DFT results

r²SCAN predicts that tetragonal Au₃Hg₂In₃Se₈ in P4̄, tetragonal has a cell volume (Z = 1) of 450.0 Å³.
rev-vdW-DF2 gives tetragonal Ba₂Pb in P4₂/mnm, tetragonal a cell volume of 346.5 Å³, a number of atoms in the cell of 6 and a volume per atom of 57.75 Å³.
r²SCAN gives monoclinic BaCu₃Ge₂ in C2/m, monoclinic a cell volume (24 atoms) of 457.0 Å³.
PBEsol gives monoclinic Ge₂Bi₂Se₂Te₃ in Cm, monoclinic a cell volume of 529.0 Å³ and a number of formula units Z of 2.
r2SCAN+rVV10 gives monoclinic CsTl₇(TeO₃)₄ in Pc, monoclinic a cell volume (48 atoms) of 975.4 Å³.
r²SCAN predicts that Nd2PdPtO5 in P2/m has a cell volume (18 atoms) of 244.1 Å³.
PBEsol predicts that hexagonal SrZn₂Ag₃ in P6/mmm, hexagonal has a cell volume (6 atoms) of 118.2 Å³.
r2SCAN-L gives orthorhombic NaPtPb₂ in Cmcm, orthorhombic a cell volume of 409.1 Å³ and a number of formula units Z of 4.